Simulation summary

compound  symmetry  theory  remark  result
CdIn4I6  P4/mnc  r2SCAN and r2SCAN+rVV10  -  ε_∞ 7.64; ionic dielectric constant ε_ion 38.5; real part of the refractive index 2.76; birefringence Δn 0.066; reflectivity below the band gap 0.220; electronic polarizability 64.3 Å³ per formula unit
Ti(11-20)/1L-GeSe  -  r2SCAN+rVV10  the sheet didn't stay whole  unrelaxed work of separation W_sep 6.206 J/m²; work function Φ of the contact 3.280 eV; sheet-induced vacuum level shift 1.457 eV